First-principles data

According to r²SCAN, spinel Tm₂CdS₄ has a Bader volume averaged over Tm sites of 14.3 Å3, a Bader volume averaged over Cd sites of 21.1 Å3 and a Bader volume averaged over S sites of 30.5 Å3.

At the r2SCAN+rVV10 level, Cs2CaNb6Cl18 (space group R-3) shows a calculated E_g of 1.18 eV.

According to r2SCAN+rVV10, monoclinic Ca₆Se₅ (space group C2/m, #12) (absolute temperature 600 K) has a lattice contribution to the thermal conductivity along a within one grain of size 100 nm of 2.5 W/m-K, a lattice thermal conductivity along the b axis within a single 100 nm grain of 2.4 W/m-K and a κ_L ∥ c (within one 100 nm grain) of 2.5 W/m-K.

At the r²SCAN level, tetragonal Y₂RhPt₉ (space group P4/mmm, #123) shows an Y 4d PDOS at E_F (states/eV/Y atom) of 0.21, a Rh 4d PDOS at E_F (states/eV/Rh atom) of 1.52 and a Pt 5d PDOS at E_F (states/eV/Pt atom) of 0.80.

At the SG4 level, tetragonal MgPb₄SSe₄ (space group I4/m, #87) shows a calculated E_g of 0.65 eV.

At the r2SCAN+rVV10 with HSE06 band edges level, a S vacancy in orthorhombic PbS (space group Cmcm, #63) (in the growth limit that most favours this defect) (remark: further charges may be stable) shows an E_form at the VBM (q = +2) of -1.00 eV, an E_form at the VBM (q = +1) of -0.05 eV and an E_form at the VBM (q = 0) of 0.95 eV.

According to r2SCAN + SOC, Ag2VO2(AsO4) (space group P-1) (remark: The undoped crystal's own electrons and holes change the coefficient by 10 μV/K or more up to 10¹⁸ per cm³ at 900 K, and the second set's often at heavier doping and lower temperature too. Those values hang on the gap, and on giving electrons and holes the same relaxation time. r2SCAN usually makes a gap too narrow. HSE06 gives these bands a gap of 2.88 eV; The holes are so heavy that they may hop rather than move in bands, which the calculation assumes) has a σ/τ in the direction of maximum conductivity at zero doping and T = 900 K of 0.0011 ×10¹⁸ per Ω m s, an undoped electrical conductivity normalised by relaxation time τ (second principal axis, 900 K) of 0.00023 ×10¹⁸ per Ω m s and a smallest eigenvalue of the σ/τ tensor at zero doping and 900 K of 0.00018 ×10¹⁸ per Ω m s.

According to DFT-LDA, cubic VFe₂Al (space group Fm3̄m, #225) has an electronic density of states near the Fermi level (within about 0.2 eV) of 0.118 states/eV per atom.

At the r²SCAN level, tetragonal LaVO₄ (space group I4₁/a, #88) (absolute temperature 600 K) shows an upper cut-off frequency enclosing 50% of the integrated spectral thermal conductivity κ(ω) for 100 nm grains of 79 cm⁻¹ and an upper cut-off frequency enclosing 90% of the integrated spectral thermal conductivity κ(ω) for 100 nm grains of 371 cm⁻¹.

According to r2SCAN+U, K₂V₃O₈ fresnoite has a net magnetization of 0.056 T.

At the HSE level, Zn on the Ga site (site 2 of 2) in trigonal Sc₃Ga₂Al₃N₈ (space group P3m1, #156) (1 in every 6 substituted) (remark: doubtful: the run may have ended in a false, metastable or unconverged electronic or spin state) shows a calculated max. energy gap near E_F of 3.187 eV, a calculated ε(lowest unoccupied) − ε(highest occupied) of 0.000 eV and a largest local magnetic moment (spin contribution) of 0.249 Bohr magnetons.

According to HSE, the (001) surface of AgAuTe (space group C2/m) (16.7 Å film) has an electronic density of states near the Fermi level (within about 0.2 eV) of 0.107 states/eV per atom.

At the r2SCAN+U level, 4H-BaMnO₃ (absolute temperature 300 K) shows a lattice thermal conductivity of 6.8 W/m-K, a lattice thermal conductivity without isotope scattering of 6.8 W/m-K, a lattice thermal conductivity κ_L for 100 nm grains of 4.4 W/m-K, a lattice thermal diffusivity (D_lat) of 2.6 mm²/s, a C_V per unit volume of 2.56 MJ/(m³ K) and a specific-heat-weighted anharmonic phonon linewidth in percent of frequency of 1.6.

According to r2SCAN+rVV10, Si₀.₆₁Y₀.₃₉O₁.₁₆N₀.₄₃ glass (remark: a learned potential made the glass) has a specific heat capacity in the harmonic approximation at 500 K of 0.699 J g⁻¹ K⁻¹ and a specific heat capacity in the harmonic approximation at 600 K of 0.736 J g⁻¹ K⁻¹.

At the r²SCAN level, double perovskite Sr₂ScTaO₆ (space group P2₁/c, #14) shows a bulk modulus of 165 GPa.

According to DFT-LDA, Ca4Cu4TeSSe4 (space group P-1) has a calculated E_g of 0.72 eV.